DFT results

Task: estimate the r2SCAN result for Hf2TaC3 (space group P-3m1).
Answer: bulk modulus K 277 GPa

Q: What does r2SCAN give for KBiTi2O6 (space group R3)?
A: The volume is 12.4 A^3/atom.

Task: estimate the r2SCAN+rVV10 result for VNaCl₃ (space group Pnma, #62).
Answer: maximum local magnetic moment 2.46 Bohr magnetons, magnetization 0.00 T and magnetic energy difference ΔE = E_other − EFM (lowest-energy other order) -1.8 meV per magnetic atom

Task: estimate the PBE+D3(BJ) result for LiH₂N (space group Fddd, #70).
Answer: ε(0) 6.2

Q: What does PBEsol give for yuanjiangite (SnAu)?
A: The lowest ω_opt(Γ) (< 0 if imaginary) is 53.39 cm⁻¹, the phonon-induced electrical resistivity parallel to the basal plane at 300 K is 9.949 μΩ-cm, the c-axis electron-phonon resistivity at 300 K is 13.95 μΩ-cm, the electron-phonon interaction constant lambda is 0.491 and the electron mean free path at 300 K is 10.44 nm.
As measured, SnAu (P63/mmc) has a resistivity of 8 μΩ cm (298 K).

Q: What does LDA give for the (10-10) surface of 2H-CuGaO2 (space group P63/mmc) (10.2 Å film)?
A: The calculated energy band gap is 0.86 eV.
Experimentally, bulk CuGaO2 (phase not stated) has an optical gap of 3.6 eV (direct absorption edge, at F and L points).

Task: estimate the r2SCAN result for Ti₄ZrN₄ (space group I4/m, #87).
Answer: heat of formation -1.77 eV atom⁻¹

Q: What does r2SCAN give for CsH₂P₃O₉ (space group P1, #1)?
A: The crystallographic density Dx is 2.41 g/cm³ and the cohesive energy per atom is 4.80 eV atom⁻¹.

Task: estimate the r2SCAN, for the best-conducting or the mean polarisation result for ThAsN (space group I4/mmm, #139) (wavelength: 1064, thickness: 10).
Answer: lowest plasmon energy for the most conductive or the average polarisation 2.60 eV

Q: What does r2SCAN+rVV10 give for Tl7Sm6InSe14 (space group R-3)?
A: The heat of formation is -1.45 eV atom⁻¹.

Q: What does MACE-MPA-0 (machine-learned potential) give for Fe₂CaSe₄ (space group Fd3̄m, #227) (remark: not the ground state)?
A: The lowest ω_opt(Γ) (< 0 if imaginary) is 60.61 cm⁻¹.

Q: What does r2SCAN give for Co2NiBe5 (space group P4/mmm) (remark: the magnetic order is undecided)?
A: The maximum local magnetic moment is 0.15 Bohr magnetons, the magnetization is 0.02 T, the spin polarization ratio at the Fermi energy (absolute value) is 8 % and the magnetic energy difference ΔE = E_other − EFM (lowest-energy other order) is 2 meV per magnetic atom.